{"compound": "Co2CrIn", "space_group": "Fm-3m", "method": "DFT (r2SCAN)", "remark": "metallic, and in good metals electrons carry most of the heat", "bulk over shear modulus": 1.86, "longitudinal sound speed [km/s]": 5.06, "transverse sound speed [km/s]": 2.83, "mean sound speed [km/s]": 3.15, "Debye temperature [K]": 392, "minimum lattice thermal conductivity [W/(m K)]": 1.0}
{"compound": "Ge4Se3S", "space_group": "R3m", "method": "r²SCAN+rVV10", "formation energy [eV per atom]": -0.2}
{"compound": "Al5N2As3", "space_group": "R3m", "system": "at 3 GPa", "method": "WC", "density of states within about 0.2 eV of the Fermi level [states/eV per atom]": 0.070}
{"compound": "Pa-3 PtAs2(100) on Fm-3m GeTe(100)", "method": "r²SCAN+rVV10 with HSE06 band edges", "conduction offset (film less substrate) [eV]": -0.363}
{"compound": "BaCd5", "space_group": "P6/mmm", "system": "on the lattice of BaAg5", "method": "HSEsol+SOC", "remark": "doubtful", "density of states within about 0.2 eV of the Fermi level [states/eV per atom]": 0.339}
{"compound": "C5H9N9O2S", "space_group": "P-1", "method": "r²SCAN+rVV10", "gap slope with pressure [meV/GPa]": -102, "computed gap slope with log volume [eV]": 1.57, "computed least direct gap slope with log volume [eV]": 1.03, "hydrostatic bulk modulus [GPa]": 15.4}
{"compound": "MgSc2Se4", "space_group": "I-4", "method": "DFT (PBEsol)", "elastic Debye temperature [K]": 161.2}
{"compound": "F-43m BN(111)A on Cmcm Ca3VN3(010), fit 4", "method": "r²SCAN+rVV10", "work of separation [J/m²]": 1.78, "shortest distance across [Å]": 1.55, "interface dipole [eV]": 0.601}